DFT results

r2SCAN with HSE06 band edges predicts that La on the Sr site (La_Sr) in BiSrO2Br (Cmcm) (remark: further charges may be stable) has a number of unpaired electrons per defect of charge +1 of 0.00 and a number of unpaired electrons per defect of charge 0 of 1.
r2SCAN with HSE06 band edges gives Al on Si's site in kyanite (Al2SiO5) (P-1) (site 2i at 0.31 0.29 0.67) (remark: further charges may be stable) a number of unpaired electrons per defect of charge 0 of 1 and a number of unpaired electrons per defect of charge -1 of 0.00.
r2SCAN with HSE06 band edges predicts that Eu on Ba's site in BaAl4O7 (Pnma) has a number of unpaired electrons per defect of charge +1 of 6 and a number of unpaired electrons per defect of charge 0 of 7.
r2SCAN with HSE06 band edges gives Mn on the Hf site (Mn_Hf) in HfLi2O3 (C2/c) (remark: further charges may be stable) a number of unpaired electrons per defect of charge +1 of 2, a number of unpaired electrons per defect of charge 0 of 3, a number of unpaired electrons per defect of charge -1 of 4 and a number of unpaired electrons per defect of charge -2 of 5.
r2SCAN+rVV10 with HSE06 band edges predicts that Cr on the Hg site (Cr_Hg) in metacinnabar (HgS) (remark: further charges may be stable) has a number of unpaired electrons per defect of charge +2 of 2 and a number of unpaired electrons per defect of charge +1 of 3.
r2SCAN with HSE06 band edges predicts that a substitutional Ir dopant (Ir_C) in cubic diamond (C) has a number of unpaired electrons per defect of charge +1 of 0.00, a number of unpaired electrons per defect of charge 0 of 1 and a number of unpaired electrons per defect of charge -1 of 0.00.
r2SCAN+rVV10 with HSE06 band edges predicts that an O vacancy defect (Vac_O) in Sn2O3 (R-3) has a number of unpaired electrons per defect of charge +2 of 0.00, a number of unpaired electrons per defect of charge +1 of 1, a number of unpaired electrons per defect of charge 0 of 0.00, a number of unpaired electrons per defect of charge -1 of 1 and a number of unpaired electrons per defect of charge -2 of 0.00.
r2SCAN with HSE06 band edges gives antisite Nb on the Sc sublattice (Nb_Sc) in Nb3Sc11O24 (P1) (1a (0.18, 0.36, 0.88)) (remark: further charges may be stable) a number of unpaired electrons per defect of charge +2 of 0.00 and a number of unpaired electrons per defect of charge +1 of 1.
r2SCAN with HSE06 band edges predicts that Si vacancy in Lu2Si2O7 (C2/m) has a number of unpaired electrons per defect of charge -4 of 0.00.
r2SCAN with HSE06 band edges predicts that P vacancy in IrSbP (P21/c) (remark: further charges may be stable) has a number of unpaired electrons per defect of charge 0 of 1 and a number of unpaired electrons per defect of charge -1 of 0.00.
r2SCAN with HSE06 band edges gives Mn on the Sc site (Mn_Sc) in ScBiSr2O6 (P2_1/c) (remark: further charges may be stable) a number of unpaired electrons per defect of charge +1 of 3, a number of unpaired electrons per defect of charge 0 of 4, a number of unpaired electrons per defect of charge -1 of 5, a number of unpaired electrons per defect of charge -2 of 4, a number of unpaired electrons per defect of charge -3 of 3 and a number of unpaired electrons per defect of charge -4 of 4.
r2SCAN with HSE06 band edges gives Si on the vanadium site (Si_V) in Ba3V2O18P4 (P-1) a number of unpaired electrons per defect of charge +1 of 0.00, a number of unpaired electrons per defect of charge 0 of 1 and a number of unpaired electrons per defect of charge -1 of 0.00.
r2SCAN with HSE06 band edges gives Cr on the Sc site (Cr_Sc) in ScVO8Se2 (P2_1/c) a number of unpaired electrons per defect of charge +2 of 1, a number of unpaired electrons per defect of charge +1 of 2 and a number of unpaired electrons per defect of charge 0 of 3.
r2SCAN with HSE06 band edges gives an As vacancy defect (Vac_As) in MgZn2As2O8 (P2_1/c) a number of unpaired electrons per defect of charge -3 of 0.00 and a number of unpaired electrons per defect of charge -5 of 0.00.
r2SCAN with HSE06 band edges predicts that antisite Sr on the Zn sublattice (Sr_Zn) in SrZn2As2O8 (P2_1/c) (4e (0.43, 0.07, 0.72)) (remark: further charges may be stable) has a number of unpaired electrons per defect of charge +1 of 1 and a number of unpaired electrons per defect of charge 0 of 0.00.
r2SCAN with HSE06 band edges predicts that V on Ba's site in Ba2Si (Pnma) (site 4c at 0.15 0.25 0.58) has a number of unpaired electrons per defect of charge +3 of 0.00, a number of unpaired electrons per defect of charge +2 of 1, a number of unpaired electrons per defect of charge +1 of 2 and a number of unpaired electrons per defect of charge 0 of 3.
r2SCAN with HSE06 band edges predicts that an O vacancy defect (Va_O) in gurimite (V2Ba3O8) (direct coordinates 0 0 0.33, Wyckoff symbol 6c) (remark: further charges may be stable) has a number of unpaired electrons per defect of charge +2 of 0.00, a number of unpaired electrons per defect of charge +1 of 1 and a number of unpaired electrons per defect of charge 0 of 0.00.
r2SCAN with HSE06 band edges gives N on O's site in Ba3(BO3)P (P63/mmc) (remark: further charges may be stable) a number of unpaired electrons per defect of charge 0 of 1 and a number of unpaired electrons per defect of charge -1 of 0.00.
r2SCAN with HSE06 band edges predicts that a F vacancy defect (Vac_F) in beta-YF3 (on the 8d position, fractional coordinates 0.17, 0.56, 0.88) (remark: further charges may be stable) has a number of unpaired electrons per defect of charge +1 of 0.00, a number of unpaired electrons per defect of charge 0 of 1 and a number of unpaired electrons per defect of charge -1 of 0.00.
r2SCAN with HSE06 band edges gives F on the O site (F_O) in Ta2Li8O9 (P-1) (lattice site 2i, frac. coords [0.02, 0.35, 0.86]) (remark: further charges may be stable) a number of unpaired electrons per defect of charge +1 of 0.00 and a number of unpaired electrons per defect of charge 0 of 1.
r2SCAN+rVV10 with HSE06 band edges predicts that Ce on the Hf site (Ce_Hf) in HfS2 (P6_3/mmc) has a number of unpaired electrons per defect of charge 0 of 0.00 and a number of unpaired electrons per defect of charge -1 of 1.
r2SCAN with HSE06 band edges gives N on O's site in MgP2O6 (C2/c) (site 8f at 0.08 0.11 0.15) (remark: further charges may be stable) a number of unpaired electrons per defect of charge 0 of 1 and a number of unpaired electrons per defect of charge -1 of 0.00.
r2SCAN with HSE06 band edges predicts that Si on the P site (Si_P) in β-CdP2 (P4_32_12) (Wyckoff position 8b at (0.19, 0.71, 0.43)) has a number of unpaired electrons per defect of charge +1 of 0.00, a number of unpaired electrons per defect of charge 0 of 1 and a number of unpaired electrons per defect of charge -1 of 0.00.
r2SCAN with HSE06 band edges predicts that antisite O on the F sublattice (O_F) in BiB2O4F (P3_2) has a number of unpaired electrons per defect of charge 0 of 1 and a number of unpaired electrons per defect of charge -1 of 0.00.